* TiNbMo2O6 (space group R3): r2SCAN-L (remark: another spin order may be lower) magnetic moment per formula unit 2.99 μB
* wurtz-stannite AgCd₂GaS₄: DFT (PBE) magnetic moment per formula unit 0.00 μB
* SrFeO2 (space group P4/mmm): r2SCAN+rVV10 (remark: other calculations of this phase find no net moment) total magnetic moment 3.61 μB per formula unit
* BaAg₂Cu₂S₃ (space group #63): DFT (r2SCAN) total magnetization per formula unit 0.00 μB
* CrAsS₂ (space group #12): hybrid DFT (HSE06) total magnetic moment per formula unit 0.00 μB
* spinel CuV₂S₄: OFR2 (remark: in its own antiferromagnetic order) magnetic moment 0.00 μB/formula unit
* Cr₂₃C₆ (space group #225): RPBE total magnetic moment 0.00 μB/formula unit
* MgIn₅Nb₆O₂₄ (space group #2): DFT (r2SCAN) (remark: the magnetic order is undecided) net magnetic moment 1.00 μB/formula unit